Calculated properties

crystal  symmetry  theory  unit cell volume (4 atoms) [Å³]
Ag  Fm-3m  PW91  71.01